Simulation summary

DFT-HSE06 run on rhombohedral LiFeSe2 (space group R-3m) (remark: another spin order may be lower) finished: net moment per formula unit = 5.00 μB
r2SCAN+rVV10 run on tetragonal Ag4CuI5 (space group P4/n) finished: net moment per formula unit = 0.00 μB
LDA+U run on cubic spinel CuRh2O4 finished: net moment per formula unit = 0.49 μB
HSE06+D3 run on trigonal PtS2 (space group P-3m1) finished: net moment per formula unit = 0.00 μB
r2SCAN+U run on orthorhombic ScIrMo6O16 (space group Immm) (remark: the magnetic order is undecided) finished: net moment per formula unit = 10.00 μB
DFT-r2SCAN run on rhombohedral La4Ag2InAl (space group R-3m) finished: net moment per formula unit = 0.67 μB
r2SCAN+U run on monoclinic Cs2BaCo2O6 (space group C2/m) finished: net moment per formula unit = 0.00 μB
DFT-r2SCAN run on Li4Pd3H3 (space group P4/mmm) finished: net moment per formula unit = 0.00 μB
DFT-r2SCAN run on trigonal Re5BC2 (space group P3m1) finished: net moment per formula unit = 0.00 μB
DFT-r2SCAN run on tetragonal La16IrPd31B32C16 (space group I-42m) finished: net moment per formula unit = 0.00 μB
DFT-r2SCAN run on L12 Pd3Fe finished: net moment per formula unit = 4.40 μB
DFT-HSE06 run on hollandite TiO2 (space group I4/m) finished: net moment per formula unit = 0.00 μB
DFT-PBE run on orthorhombic CsCu3Au6 (space group Cmmm) finished: net moment per formula unit = 0.00 μB
DFT-r2SCAN run on monoclinic U2Pu3NbN6 (space group C2/m) finished: net moment per formula unit = 12.97 μB
DFT-HSE06 run on orthorhombic YAsO3 (space group Pnma) finished: net moment per formula unit = 0.00 μB
DFT-r2SCAN run on orthorhombic Er4Co3B16 (space group Pmm2) (remark: 4f moments left out) finished: net moment per formula unit = 0.00 μB
DFT-PBEsol run on tetragonal Ni3Fe (space group P4/nmm) (remark: another spin order may be lower) finished: net moment per formula unit = 4.22 μB
DFT (LDA) run on cubic NiHgF3 (space group Pm-3m) (remark: another spin order may be lower) finished: net moment per formula unit = 1.89 μB
DFT-PBEsol run on cubic Mn2CoZn (space group F-43m) (remark: doubtful; another spin order may be lower) finished: net moment per formula unit = 1.11 μB
DFT-PBE run on tetragonal TiTaSb (space group I4/mmm) finished: net moment per formula unit = 0.00 μB
DFT-r2SCAN run on tetragonal GdMnNi2Sb2 (space group I-42d) finished: net moment per formula unit = 2.93 μB
r2SCANh run on tetragonal Ag16Ga7AlB8S32 (space group I-4) finished: net moment per formula unit = 0.00 μB
DFT-r2SCAN run on tetragonal Ti2CrNiRh2Al2 (space group P-4m2) finished: net moment per formula unit = 1.1 μB
DFT-PBE run on monoclinic PbI2 (space group C2) finished: net moment per formula unit = 0.00 μB
r2SCAN+rVV10 run on hexagonal BiAl3Te6 (space group P63/mcm) finished: net moment per formula unit = 0.00 μB
PBEsol+SOC run on tetragonal TiMnTe8 (space group P422) (remark: another spin order may be lower) finished: net moment per formula unit = 1.98 μB
HSE06+D3 run on trigonal CaSb4Te7 (space group P-3m1) finished: net moment per formula unit = 0.00 μB
DFT-r2SCAN run on cubic Ti9Ru15Ge8 (space group F-43m) finished: net moment per formula unit = 2.34 μB
r2SCAN+rVV10 run on monoclinic SnSiF (space group P2) finished: net moment per formula unit = 0.00 μB
r2SCAN+rVV10 run on rhombohedral Ag3Bi3MnSe8 (space group R-3m) finished: net moment per formula unit = 3.32 μB
r2SCAN+U run on tetragonal CeMn2Ge4O12 (space group P4/nbm) finished: net moment per formula unit = 0.00 μB
DFT-r2SCAN run on Ni2W(CN)8 (space group I4/mcm) finished: net moment per formula unit = 0.00 μB